First-principles data

crystal & symmetry & case & theory & result \\
\hline
Nb2CrRu & P4/mmm & (110) surface, 4.4 Å slab & r2SCAN & mean nearest-neighbour (NN) spacing 2.595 Å; separation of the film's two opposite outermost atomic planes 2.335 Å; shortest interatomic contact 2.595 Å \\
CuAgGa2Se2Te2 & P1 & on the lattice of CuAgAl2Se2Te2 & r2SCAN & mean nearest-neighbour (NN) spacing 2.497 Å; ⟨d_NN⟩ (Ga site, 4-fold coordination) 2.538 Å \\
ScTlGeCl6 & P312 & (11-20) surface, 13.4 Å film & HSE06 & mean nearest-neighbour (NN) spacing 2.493 Å; separation of the film's two opposite outermost atomic planes 12.83 Å; shortest interatomic contact 2.299 Å \\
Rb2HgGeSe4 & I-42m & -1.5% biaxial strain in the (100) plane, other dimensions held & r2SCAN & mean nearest-neighbour (NN) spacing 2.686 Å; shortest Hg–neighbor distance in the first coordination shell 2.707 Å; largest Hg–ligand distance in the first coordination shell 2.707 Å \\